DFT results

Task: estimate the r²SCAN result for CrAsSe in P213.
Answer: entropy of lattice vibrations at 50 K 6.0 J/(mol K), entropy of lattice vibrations at 100 K 25.8 J/(mol K), entropy of lattice vibrations at 200 K 63.3 J/(mol K), entropy of lattice vibrations at 298 K 90.0 J/(mol K), entropy of lattice vibrations at 600 K 140.1 J/(mol K) and entropy of lattice vibrations at 1000 K 177.9 J/(mol K)

Q: What does r²SCAN give for Zn7P10 in Fdd2?
A: The entropy of lattice vibrations at 50 K is 49 J/(mol K), the entropy of lattice vibrations at 100 K is 155 J/(mol K), the entropy of lattice vibrations at 200 K is 342 J/(mol K), the entropy of lattice vibrations at 298 K is 483 J/(mol K), the entropy of lattice vibrations at 600 K is 758 J/(mol K) and the entropy of lattice vibrations at 1000 K is 971 J/(mol K).

Task: estimate the r2SCAN+rVV10 result for Na2HfCl6 in R-3.
Answer: entropy of lattice vibrations at 50 K 46.8 J/(mol K), entropy of lattice vibrations at 100 K 120.6 J/(mol K), entropy of lattice vibrations at 200 K 240.3 J/(mol K), entropy of lattice vibrations at 298 K 322.2 J/(mol K), entropy of lattice vibrations at 600 K 473.4 J/(mol K) and entropy of lattice vibrations at 1000 K 587.7 J/(mol K)

Task: estimate the r2SCAN+U result for FeO in C2/c.
Answer: entropy of lattice vibrations at 50 K 1.8 J/(mol K), entropy of lattice vibrations at 100 K 9.6 J/(mol K), entropy of lattice vibrations at 200 K 28.2 J/(mol K), entropy of lattice vibrations at 298 K 43.6 J/(mol K), entropy of lattice vibrations at 600 K 75.4 J/(mol K) and entropy of lattice vibrations at 1000 K 100.0 J/(mol K)
Experimentally, FeO (Fm-3m) has a standard entropy of 61 J/(mol K) (298 K).

Q: What does r²SCAN give for AuSiP in R3m?
A: The entropy of lattice vibrations at 50 K is 18.6 J/(mol K), the entropy of lattice vibrations at 100 K is 38.1 J/(mol K), the entropy of lattice vibrations at 200 K is 68.7 J/(mol K), the entropy of lattice vibrations at 298 K is 92.4 J/(mol K), the entropy of lattice vibrations at 600 K is 139.8 J/(mol K) and the entropy of lattice vibrations at 1000 K is 177.0 J/(mol K).

Q: What does r²SCAN give for NiB in Pnma?
A: The entropy of lattice vibrations at 50 K is 1.2 J/(mol K), the entropy of lattice vibrations at 100 K is 7.0 J/(mol K), the entropy of lattice vibrations at 200 K is 21.8 J/(mol K), the entropy of lattice vibrations at 298 K is 35.0 J/(mol K), the entropy of lattice vibrations at 600 K is 64.6 J/(mol K) and the entropy of lattice vibrations at 1000 K is 88.6 J/(mol K).
In the lab, NiB (Cmcm) shows a standard entropy of 30.1 J/(mol K) (298 K).

Task: estimate the r²SCAN result for NaSr4Sb3O12 in P21/c.
Answer: entropy of lattice vibrations at 50 K 32 J/(mol K), entropy of lattice vibrations at 100 K 122 J/(mol K), entropy of lattice vibrations at 200 K 302 J/(mol K), entropy of lattice vibrations at 298 K 450 J/(mol K), entropy of lattice vibrations at 600 K 756 J/(mol K) and entropy of lattice vibrations at 1000 K 1000 J/(mol K)

Q: What does r²SCAN give for Al3O3N in R-3m?
A: The entropy of lattice vibrations at 50 K is 0.7 J/(mol K), the entropy of lattice vibrations at 100 K is 6.3 J/(mol K), the entropy of lattice vibrations at 200 K is 36.4 J/(mol K), the entropy of lattice vibrations at 298 K is 73.5 J/(mol K), the entropy of lattice vibrations at 600 K is 167.3 J/(mol K) and the entropy of lattice vibrations at 1000 K is 249.9 J/(mol K).

Task: estimate the r²SCAN result for LaGa2Al2 in I4/mmm.
Answer: entropy of lattice vibrations at 50 K 17.0 J/(mol K), entropy of lattice vibrations at 100 K 56.5 J/(mol K), entropy of lattice vibrations at 200 K 122.5 J/(mol K), entropy of lattice vibrations at 298 K 168.0 J/(mol K), entropy of lattice vibrations at 600 K 252.0 J/(mol K) and entropy of lattice vibrations at 1000 K 315.0 J/(mol K)

Q: What does r²SCAN give for Rb2Si4O9 in P63/m?
A: The entropy of lattice vibrations at 50 K is 20 J/(mol K), the entropy of lattice vibrations at 100 K is 66 J/(mol K), the entropy of lattice vibrations at 200 K is 164 J/(mol K), the entropy of lattice vibrations at 298 K is 249 J/(mol K), the entropy of lattice vibrations at 600 K is 450 J/(mol K) and the entropy of lattice vibrations at 1000 K is 624 J/(mol K).
When Rb2Si4O9 (phase not stated) is measured, the standard entropy is 71 cal/(mol K) (298 K).

Q: What does r²SCAN give for G-phase Ta6Co16Si7?
A: The entropy of lattice vibrations at 50 K is 38 J/(mol K), the entropy of lattice vibrations at 100 K is 180 J/(mol K), the entropy of lattice vibrations at 200 K is 487 J/(mol K), the entropy of lattice vibrations at 298 K is 725 J/(mol K), the entropy of lattice vibrations at 600 K is 1195 J/(mol K) and the entropy of lattice vibrations at 1000 K is 1557 J/(mol K).

Task: estimate the r2SCAN+U+rVV10 result for CoMoTeO6 in P21212.
Answer: entropy of lattice vibrations at 50 K 15.3 J/(mol K), entropy of lattice vibrations at 100 K 53.1 J/(mol K), entropy of lattice vibrations at 200 K 129.6 J/(mol K), entropy of lattice vibrations at 298 K 191.7 J/(mol K), entropy of lattice vibrations at 600 K 324.9 J/(mol K) and entropy of lattice vibrations at 1000 K 433.8 J/(mol K)